Calculated properties

monoclinic Co3Ru7 (space group C2/m) was studied in PBEsol+DMFT, where its calculated band-gap energy equals 0.00 eV.

Within r2SCAN, edgarbaileyite (Hg6Si2O7) (temperature: 300 K) is found to have a cutoff frequency for 50% of the phonon heat transport in 100 nm grains of 40 cm⁻¹ and a cutoff frequency for 90% of the phonon heat transport in 100 nm grains of 179 cm⁻¹.

tetragonal Ba2Sr8Mg (space group P4/mmm) was studied in r2SCAN, where its d_NN(Sr–Mg) equals 3.61 angstrom, its d_NN(Ba–Sr) equals 4.17 angstrom and its distance between nearest strontium atoms equals 4.17 angstrom.

Within r2SCAN0, SrMn2F6 (space group P-31m) is found to have a calculated band-gap energy of 5.81 eV.

Electrons in the conduction band of monoclinic AgInO(SeO4) (space group C2/c) was studied in r2SCAN with spin–orbit coupling, where its S at carrier concentration 1e+18 cm⁻³ and T = 300 K equals -357 μV K⁻¹, its S at carrier concentration 1e+19 cm⁻³ and T = 300 K equals -172 μV K⁻¹ and its S at carrier concentration 1e+20 cm⁻³ and T = 300 K equals -49 μV K⁻¹.

monoclinic C12H11N3 (space group P2_1) was studied in r2SCAN+rVV10, where its mean Bader effective charge Q_B of C equals 0.03 e, its mean Bader effective charge Q_B of H equals 0.10 e and its mean Bader effective charge Q_B of N equals -0.48 e.

rhombohedral PbGeTe2 (space group R3m) was studied in r2SCAN+rVV10, where its formation energy from the elements equals -0.23 eV per atom.

hexagonal Hf2ZnN (space group P6_3/mmc) was studied in HSE06, where its lowest zone-centre optic mode frequency (negative when imaginary) equals 47.83 cm⁻¹.

Within r2SCAN, orthorhombic Sr2InAl (space group Amm2) is found to have an intraband plasma frequency of 3.41 eV, a Fermi velocity v_F (rms) of 5.33 ×10⁵ m/s, a product of electrical resistivity ρ and carrier mean free path λ of 24.0 ×10⁻¹⁶ Ω m², a ħω_p,min of 1.65 eV, a highest plasma frequency ω_p in any direction of 5.12 eV and an electrical resistivity times electron mean free path (ρ·λ) for transport along the best axis of 11.6 ×10⁻¹⁶ Ω m².

monoclinic K2Li2ZrS4 (space group C2/m) was studied in HSE06, where its calculated minimum direct energy gap equals 2.22 eV and its calculated energy gap including spin-orbit interaction equals 2.21 eV.

Within r2SCAN, tetragonal Sc4Si (space group I4/m) is found to have a magnetization M of 0.00 μB/atom.

orthorhombic SrGa2Se2S2 (space group Cccm) was studied in r2SCAN+rVV10, where its elastic shear modulus equals 24.4 GPa, its modulus of elasticity equals 60.6 GPa, its lateral contraction ratio ν equals 0.24, its theoretical density equals 4.26 g/cm³, its hydrostatic bulk modulus equals 38.0 GPa and its universal anisotropy equals 0.46.

monoclinic Ag2CuPdF6 (space group P2_1/c) was studied in r2SCAN+U, where its Ag 4d orbital occupancy per atom equals 10, its occupied Ag 4d band centre relative to the VBM equals -0.80 eV, its Cu 3d orbital occupancy per atom equals 9.1, its occupied Cu 3d band centre relative to the VBM equals -3.66 eV, its Pd 4d orbital occupancy per atom equals 8.3 and its occupied Pd 4d band centre relative to the VBM equals -1.92 eV.

Within r2SCAN+rVV10 with HSE06 band edges, the ZrN(100)/1L MoSSe (Se side down) contact (remark: this method failed a lab check: a barrier's change between two contacts, against spectra) is found to have an electron barrier height of 0.320 eV and a hole barrier height of 1.63 eV.

Within PBEsol, hexagonal MoWN4 (space group P-6m2) ((1,1) superlattice) (remark: doubtful) is found to have a low-frequency dielectric constant of 14.4.

Within r2SCAN, monoclinic Cs2Ca2P6O18·2H2O (space group P2_1/c) is found to have a Pugh's ductility index (B/G) of 2.06, a longitudinal acoustic velocity of 4.29 km/s, a shear wave velocity of 2.33 km/s, an average speed of sound of 2.60 km/s, a θ_Debye of 317 K and a minimum lattice thermal conductivity κ_min of 0.84 W/m·K.

Dilute-limit Sn incorporation in hexagonal Co2Al5 (space group P6_3/mmc) was studied in r2SCAN (remark: it replaces Al), where its enthalpy of dissolution per solute atom at saturation equals 0.97 eV and its volume change of the host lattice equals 6.6 Å³ per solute atom.

Within HSE06, the (100) surface of Mg3Hf2TiN6 (space group C2/m) (13.2 Å film) is found to have a mean nearest-neighbour (NN) spacing of 2.115 angstrom, a film thickness measured between the outermost atomic centers of 11.05 angstrom and a minimum distance between any two atoms of 2.006 angstrom.

Within r2SCAN, monoclinic MgBeCd4Se2Te4 (space group C2) is found to have a V/N of 30.2 Å³ per atom.

cubic ZrAuCuIn (space group F-43m) was studied in AM05, where its DOS within ~0.2 eV of E_F equals 0.367 states/eV per atom and its avg. Fermi velocity v_F equals 6.372 10⁵ m/s.

Within r2SCAN, Mo2Cr3B2 (space group C2/m) is found to have a Mo 4d orbital occupancy per atom of 5.1, a centre of gravity of the occupied Mo 4d states with respect to the Fermi energy of -3.28 eV, a Cr 3d orbital occupancy per atom of 5.1, a centre of gravity of the occupied Cr 3d states with respect to the Fermi energy of -2.61 eV, a B 2p orbital occupancy per atom of 2.5 and a centre of gravity of the occupied B 2p states with respect to the Fermi energy of -4.59 eV.

Within r2SCAN+rVV10, monoclinic ZnSiP (space group Cm) is found to have a vibrational Helmholtz energy A_vib at 50 K of 47 meV/atom, a vibrational Helmholtz energy A_vib at 100 K of 44 meV/atom, a vibrational Helmholtz energy A_vib at 200 K of 29 meV/atom, a vibrational Helmholtz energy A_vib at 600 K of -108 meV/atom and a vibrational Helmholtz energy A_vib at 1000 K of -315 meV/atom.

monoclinic CuTcF7 (space group C2/c) was studied in r2SCAN, where its magnetization M equals 0.00 μB/atom.

tetragonal LiPuOTe (space group P4/nmm) was studied in r2SCAN, where its on-site magnetic moment m_Pu equals 4.41 μ_B and its on-site magnetic moment m_O equals -0.04 μ_B.

Within r2SCAN, Nb3Ru (space group Fm-3m) (at 5 GPa) is found to have a DOS within ~0.2 eV of E_F of 0.539 states/eV per atom and an avg. Fermi velocity v_F of 5.630 10⁵ m/s.

Within r2SCAN+rVV10, Ba2Sc2Bi2As (space group I4/mmm) is found to have a Fermi-level density of states g(E_F) in the presence of SOC of 0.89 per eV per atom.

tetragonal TiTcO4 (space group I4_1md) (start: r²SCAN) was studied in G0W0@r2SCAN, where its CBM spin splitting (G0W0, r²SCAN starting point) equals 0.00 eV and its exchange splitting of the valence band maximum from G₀W₀ on top of r²SCAN equals 0.00 eV.

monoclinic Sr2Bi2O2Se3 (space group C2/m) (temperature: 600 K) was studied in r2SCAN, where its κ_L along a equals 0.52 W/m·K, its lattice thermal conductivity κ_l in the b direction equals 1.3 W/m·K and its lattice thermal conductivity along the c axis equals 0.47 W/m·K.

cubic Ir3InB (space group Pm-3m) was studied in r2SCAN, where its Ir 5d orbital occupancy per atom equals 7.9, its centre of gravity of the occupied Ir 5d states with respect to the Fermi energy equals -3.35 eV, its In 5s orbital occupancy per atom equals 1.1, its centre of gravity of the occupied In 5s states with respect to the Fermi energy equals -7.31 eV, its In 5p orbital occupancy per atom equals 2.0 and its centre of gravity of the occupied In 5p states with respect to the Fermi energy equals -4.62 eV.

monoclinic Ca2YMoO6 (space group C2/m) was studied in r2SCAN+U shifted to the HSE06 gap, where its principal refractive index at 589 nm (axis inclined 31° to c) equals 2.21, its principal refractive index at 589 nm (22° from b) equals 2.21 and its n(589 nm) at 56° from the a axis equals 2.32.

tetragonal RbK2BN2 (space group I4/mmm) was studied in r2SCAN, where its energy above the hull (EAH) equals 15 meV/atom, its cohesive energy (E_coh) equals 3.57 eV per atom and its theoretical density equals 2.76 g/cm³.

orthorhombic CsRuO2 (space group Cmcm) was studied in HSE06, where its calculated band-gap energy equals 2.91 eV.